Computed values

Task: estimate the DFT-HSE06 result for Sr2PtO3 (Immm).
Answer: net magnetic moment per formula unit 0.00 μB

Q: What does DFT-r2SCAN give for LiMgCuBe3 (R3m)?
A: The net magnetic moment is 0.00 μB per formula unit.

Q: What does r2SCAN+rVV10 give for CoSn3PO4 (R3m)?
A: The total spin moment is 0.00 μB/formula unit.

Task: estimate the DFT-PBE result for Pb2MgFeO4 (Pmmm) (remark: another spin order may be lower).
Answer: net magnetic moment 3.12 μB per formula unit